DFT results

- zirconium nickel telluride Zr6NiTe2 [P-62m]: r²SCAN plasma energy ħω_p 2.84 eV, rms band velocity at the Fermi level 3.68 ×10⁵ m/s, ρλ 23.4 ×10⁻¹⁶ Ω m², min. plasma freq. 1.00 eV, Drude plasma energy (maximum over directions) 4.70 eV, resistivity × MFP along the best axis 8.57 ×10⁻¹⁶ Ω m²
- Zn2As2O7 [C2/m]: HSE06 calculated min. direct gap 4.64 eV